Calculated properties

1. monoclinic Ti₂PtGe₂ (C2/m, monoclinic): DFT (r2SCAN) reflectance (λ = 450 nm) 49 %, reflectance (λ = 550 nm) 51 %, reflectance (λ = 633 nm) 54 %, reflectance (λ = 650 nm) 55 %
2. Sc11Ag4Al9 (Cmmm): DFT (r2SCAN) reflectance (λ = 450 nm) 55 %, reflectance (λ = 550 nm) 59 %, reflectance (λ = 633 nm) 58 %, reflectance (λ = 650 nm) 57 %
3. cubic La₄O₃N (Pm3̄m, cubic): DFT (r2SCAN) reflectance (λ = 450 nm) 9 %, reflectance (λ = 550 nm) 42 %, reflectance (λ = 633 nm) 73 %, reflectance (λ = 650 nm) 77 %
4. orthorhombic Sr₂PdZn₃ (Pmm2, orthorhombic): DFT (r2SCAN) reflectance (λ = 450 nm) 64 %, reflectance (λ = 550 nm) 64 %, reflectance (λ = 633 nm) 61 %, reflectance (λ = 650 nm) 61 %
5. V3C2 (P21/m): DFT (r2SCAN) reflectance (λ = 450 nm) 48 %, reflectance (λ = 550 nm) 55 %, reflectance (λ = 633 nm) 57 %, reflectance (λ = 650 nm) 57 %
6. cubic HoTl₃ (Pm3̄m, cubic): DFT (r2SCAN) reflectance (λ = 450 nm) 65 %, reflectance (λ = 550 nm) 73 %, reflectance (λ = 633 nm) 77 %, reflectance (λ = 650 nm) 76 %
7. tetragonal Sr₂MgGa₃Sn₄ (P4̄m2, tetragonal): DFT (r2SCAN) reflectance (λ = 450 nm) 61 %, reflectance (λ = 550 nm) 62 %, reflectance (λ = 633 nm) 57 %, reflectance (λ = 650 nm) 56 %
8. tetragonal Ni₅AuZn₄ (P4/mmm, tetragonal): DFT (r2SCAN) reflectance (λ = 450 nm) 45 %, reflectance (λ = 550 nm) 57 %, reflectance (λ = 633 nm) 61 %, reflectance (λ = 650 nm) 62 %
9. monoclinic Rh₂Al₉ (P2₁/c, monoclinic): DFT (r2SCAN) reflectance (λ = 450 nm) 63 %, reflectance (λ = 550 nm) 58 %, reflectance (λ = 633 nm) 57 %, reflectance (λ = 650 nm) 58 %
10. tetragonal SrSc₄Cu₅ (P4/mmm, tetragonal): DFT (r2SCAN) reflectance (λ = 450 nm) 32 %, reflectance (λ = 550 nm) 40 %, reflectance (λ = 633 nm) 47 %, reflectance (λ = 650 nm) 48 %
11. Ca2Cu3AuAs4 (P-4m2): DFT (r2SCAN) reflectance (λ = 450 nm) 41 %, reflectance (λ = 550 nm) 40 %, reflectance (λ = 633 nm) 41 %, reflectance (λ = 650 nm) 41 %
12. Zr2RhCu (P21/m): DFT (r2SCAN) reflectance (λ = 450 nm) 47 %, reflectance (λ = 550 nm) 51 %, reflectance (λ = 633 nm) 55 %, reflectance (λ = 650 nm) 56 %
13. Nb4C3S (P63/mmc): DFT (r2SCAN) reflectance (λ = 450 nm) 52 %, reflectance (λ = 550 nm) 66 %, reflectance (λ = 633 nm) 65 %, reflectance (λ = 650 nm) 65 %
14. orthorhombic MoFe₂B₄ (Immm, orthorhombic): DFT (r2SCAN) reflectance (λ = 450 nm) 51 %, reflectance (λ = 550 nm) 54 %, reflectance (λ = 633 nm) 54 %, reflectance (λ = 650 nm) 54 %
15. tetragonal LaPd₂Ge₂ (P4/nmm, tetragonal): DFT (r2SCAN) reflectance (λ = 450 nm) 39 %, reflectance (λ = 550 nm) 50 %, reflectance (λ = 633 nm) 52 %, reflectance (λ = 650 nm) 54 %
16. orthorhombic NiPtGe₂ (Pmc2₁, orthorhombic): DFT (r2SCAN) reflectance (λ = 450 nm) 48 %, reflectance (λ = 550 nm) 54 %, reflectance (λ = 633 nm) 56 %, reflectance (λ = 650 nm) 55 %
17. tetragonal TaNb₂In (P4/mmm, tetragonal): DFT (r2SCAN) reflectance (λ = 450 nm) 53 %, reflectance (λ = 550 nm) 57 %, reflectance (λ = 633 nm) 55 %, reflectance (λ = 650 nm) 56 %
18. rock salt titanium carbide: DFT (r2SCAN) reflectance (λ = 450 nm) 46 %, reflectance (λ = 550 nm) 46 %, reflectance (λ = 633 nm) 48 %, reflectance (λ = 650 nm) 48 %
19. rhombohedral La₆CoRhPt₂ (R3, rhombohedral): DFT (r2SCAN) reflectance (λ = 450 nm) 47 %, reflectance (λ = 550 nm) 51 %, reflectance (λ = 633 nm) 54 %, reflectance (λ = 650 nm) 55 %
20. orthorhombic SrAuZn (Pnma, orthorhombic): DFT (r2SCAN) reflectance (λ = 450 nm) 63 %, reflectance (λ = 550 nm) 55 %, reflectance (λ = 633 nm) 51 %, reflectance (λ = 650 nm) 52 %
21. tetragonal La₂Pd₅Ge (I4mm, tetragonal): DFT (r2SCAN) reflectance (λ = 450 nm) 43 %, reflectance (λ = 550 nm) 51 %, reflectance (λ = 633 nm) 51 %, reflectance (λ = 650 nm) 52 %
22. orthorhombic Ti₃SiC (Pnma, orthorhombic): DFT (r2SCAN) reflectance (λ = 450 nm) 45 %, reflectance (λ = 550 nm) 46 %, reflectance (λ = 633 nm) 46 %, reflectance (λ = 650 nm) 47 %
23. trigonal Hf₃PtCu₂ (P3̄m1, trigonal): DFT (r2SCAN) reflectance (λ = 450 nm) 40 %, reflectance (λ = 550 nm) 52 %, reflectance (λ = 633 nm) 56 %, reflectance (λ = 650 nm) 58 %
24. tetragonal Ca₂Pt₃CuGa₄ (P4̄m2, tetragonal): DFT (r2SCAN) reflectance (λ = 450 nm) 58 %, reflectance (λ = 550 nm) 67 %, reflectance (λ = 633 nm) 71 %, reflectance (λ = 650 nm) 72 %